DFT results

According to r²SCAN, GaZnCu (space group F-43m) has a formation energy of -0.03 eV/atom.

According to r²SCAN shifted to the HSE06 gap, NaPuO(PO4) (space group C2/c) has a refractive index at long wavelengths of 1.80, an electronic permittivity of 3.22, a refractive index at 589 nm of 1.86, a birefringence at long wavelengths of 0.325, a birefringence at 589 nm of 0.426 and a Abbe number of 14.

According to r²SCAN, Sc₆GeAs₃S₂ (space group C2/m) has a reflectance (450 nm) of 38 %, a reflectance (550 nm) of 38 %, a reflectance (633 nm) of 37 % and a reflectance (650 nm) of 37 %.

According to r²SCAN, LaCoIn5 (space group P4/mmm) has a percent change of axes for 1 percent of volume (a) of 0.35 and a percent change of axes for 1 percent of volume (c) of 0.30.

According to r²SCAN+D4, Br-site Se (Se_Br) in Ba₂H₃Br (space group P-3m1) (1 out of 9) (remark: doubtful: the k-mesh, or the interpolation on it, may be too coarse) has a net spin moment of the cell of 0.482 μB and a largest spin moment on one atom of 0.055 μB.

At the r²SCAN+rVV10 level, SrNb2Se4 (space group Pbcn) shows a volume of 23.9 Å³/atom.

At the r²SCAN level, CsGeH₃ (space group R3m) shows a lowest optical phonon at the zone centre (negative if imaginary) of 46.06 cm⁻¹.

According to r²SCAN, VCrCoIr (space group Pmmm) has a bulk modulus of 214 GPa.

According to r²SCAN, Na₄HF₃ (space group Pm-3m) has a volume of 12.4 Å³/atom.

At the r²SCAN level, Pt₈NiW₂ (space group C2/m) shows an electrons per atom (filled shells, W 5d) of 4.8, a band centre from the Fermi level (filled shells, W 5d) of -3.57 eV, an electrons per atom (filled shells, Ni 3d) of 8.7, a band centre from the Fermi level (filled shells, Ni 3d) of -1.93 eV, an electrons per atom (filled shells, Pt 5d) of 8.9 and a band centre from the Fermi level (filled shells, Pt 5d) of -3.87 eV.

At the HSE06 level, the (1 0 0) surface plane of γ-tantalum oxide nitride (terminated by N over Ta, from the bulk band edges) shows a surface electron affinity of 4.19 eV.

At the r²SCAN+rVV10 level, a film of D022 NbGa₃(001) on hexagonal Mg(0001) shows a work of separation of 2.04 J/m², a shortest distance across of 2.72 Å and a contact potential of 0.569 eV.

At the r²SCAN level, BeHg₄Se₅ (space group I-4) shows an electron-phonon coupling λ with 0.05 holes per atom in r2SCAN of 0.21, a logarithmic mean energy of the phonons that couple with 0.05 holes per atom in r2SCAN of 7.7 meV, a superconducting temperature by anisotropic theory with 0.05 holes per atom in r2SCAN of 0.0 K and a superconducting temperature with 0.05 holes per atom in r2SCAN of 0.0 K.

According to r²SCAN, MnAg₂SrS₄ (space group I-42m) has a plasma frequency of 1.56 eV, a rms Fermi velocity of 2.43 ×10⁵ m/s, a resistivity times mean free path of 55.8 ×10⁻¹⁶ Ω m², a lowest plasma frequency of 1.22 eV, a highest plasma frequency of 1.71 eV and a resistivity times mean free path along best axis of 47.6 ×10⁻¹⁶ Ω m².

At the r²SCAN level, La2CoPt3As4 (space group P-4m2) shows a magnetisation of 0.091 T and a spin polarisation at Fermi level of 22 %.

According to r²SCAN+U, FeCoP₂O₇ (space group P1) has an elastic constant (C44) of 70.0 GPa, an elastic constant (C55) of 64.2 GPa, an elastic constant (C66) of 81.2 GPa, an elastic constant (C14) of -5.5 GPa, an elastic constant (C15) of 11.2 GPa and an elastic constant (C16) of 8.3 GPa.

At the r²SCAN level, palladium(II) disulfate (PdS₂O₇) (space group P2₁/c) shows an elastic constant (C11) of 54.3 GPa, an elastic constant (C12) of 23.4 GPa, an elastic constant (C13) of 9.3 GPa, an elastic constant (C22) of 57.5 GPa, an elastic constant (C23) of 17.3 GPa and an elastic constant (C33) of 62.7 GPa.

According to r²SCAN+SOC, TlRb₃Cl₄ (space group I4/mmm) ((100) plane strained biaxially by +3%, remaining dimensions unchanged) has a calculated band gap of 3.64 eV.

According to r²SCAN, potassium pyrotellurite (K₂Te₂O₅) (space group P2₁/c) has a calculated band gap of 3.85 eV.

At the r²SCAN level, the (100) surface of BaPd5Si2 (space group Immm) shows a work function of 3.75 eV.

At the r²SCAN level, the (0 1 0) surface plane of beta-lanthanum disulphide (terminated by S over La) shows a tensile surface stress averaged over directions of 2.2 N/m.

At the r²SCAN+rVV10 level, dicesium trisulfide (Cs₂S₃) (space group Cmc2₁) shows a hole mass (along c) of 4.1 m_e, a hole mass (along a) of 6.9 m_e and a hole mass (along b) of 14 m_e.

According to HSE06, the (1 0 1) surface plane of Ni₄Ti₃Sb₄ (space group I-42m) (terminated by Ni over TiSb and Ni, from the bulk band edges) has a surface electron affinity of 3.82 eV.

According to HSE06, Ca₃SiN₃ (space group R-3) has a volume of 15.4 Å³/atom.